First-principles data

## triclinic TlPS2TeSe (#1)
SCAN+rVV10 results
hole effective mass m_h* harmonically averaged over directions: 0.547 m_e

## orthorhombic PdRb2P2 (#63), for T = 300 K
r2SCAN+rVV10 results
median phonon mean free path for heat conduction: 9.1 nm
median v_g (heat carriers): 1.6 km s⁻¹
median τ of heat-carrying phonons: 5.6 ps

## hexagonal Cu10Si3 (#176)
DFT-r2SCAN results
average interband ε₂ between 800 and 2500 nm: 21

## tetragonal PtRuGd2 (#123)
DFT-r2SCAN results
plasma frequency: 3.51 eV
root mean square (RMS) electron velocity on the Fermi surface: 6.59 ×10⁵ m/s
ρ_0 × λ: 28.2 ×10⁻¹⁶ Ω m²
minimum plasma frequency: 3.01 eV
max. plasma freq.: 4.35 eV
ρλ product along the best axis: 18.8 ×10⁻¹⁶ Ω m²

## monoclinic Ba3O2Br2 (#12)
r2SCAN + spin-orbit coupling results
valence-band spin splitting: 0.00 meV
k-linear spin-splitting coefficient of the valence band: 0.00 eV Å
SOC-induced conduction-band spin splitting: 0.00 meV
linear spin-splitting coefficient of the conduction band: 0.00 eV Å

## monoclinic La4GeAsS2 (#10), neutral S vacancy (V_S) (site 2 of 2), 32-atom supercell
DFT-HSE06 results
density of states within about 0.4 eV of the Fermi energy: 0.306 states/eV per atom

## BaNi6P2 (P4/mmm)
DFT-r2SCAN results
incompressibility K: 91.1 GPa

## orthorhombic Zn5Zr6Mg (#71)
DFT-r2SCAN results
plasma frequency: 1.90 eV
root mean square (RMS) electron velocity on the Fermi surface: 3.55 ×10⁵ m/s
ρ_0 × λ: 50.9 ×10⁻¹⁶ Ω m²
minimum plasma frequency: 1.73 eV
max. plasma freq.: 2.01 eV
ρλ product along the best axis: 45.9 ×10⁻¹⁶ Ω m²

## tetragonal InRu4Y5 (#123)
DFT-r2SCAN results
width of the hyperbolic region: 0.00 eV
average interband ε₂ between 800 and 2500 nm: 16

## cubic BiAgCaSr (#216), for T = 300 K
r2SCAN+rVV10 results
median phonon mean free path for heat conduction: 20 nm
median v_g (heat carriers): 1.5 km s⁻¹
median τ of heat-carrying phonons: 13 ps

## monoclinic Co6TiLa12 (#8)
DFT-r2SCAN results
density: 6.55 g cm⁻³
decomposition energy (negative if stable): 154 meV atom⁻¹
atomisation energy per atom: 4.16 eV/atom
density of states at the Fermi level: 0.84 per eV per atom

## monoclinic PtPd8Mn2 (#12)
DFT-r2SCAN results
Mn–Pd nearest-neighbor distance: 2.70 Å
Pd–Pt nearest-neighbor distance: 2.73 Å